{"compound": "tetragonal Sc₄TiIr₅(101) slab", "space_group": "#123", "system": "12.2 Å film", "method": "SCAN+rVV10", "work function [eV]": 3.68}